Task: estimate the r²SCAN result for GaTi$_5$ in P$\bar{6}$2m, No. 189.
Answer: per-atom electron population of the occupied Ti(3d) states 2.9, band center ε_3d − E$_F$ of occupied Ti states -1.34 eV, per-atom electron population of the occupied Ga(4s) states 1.2, band center ε_4s − E$_F$ of occupied Ga states -7.02 eV, per-atom electron population of the occupied Ga(4p) states 2.7 and band center ε_4p − E$_F$ of occupied Ga states -2.73 eV

Task: estimate the GGA-PBEsol result for the MgCa$_4$Te$_5$(11$\bar{2}$0) surface in R$\bar{3}$m, No. 166 (8.8 Å film).
Answer: conduction band minimum below the vacuum level 2.90 eV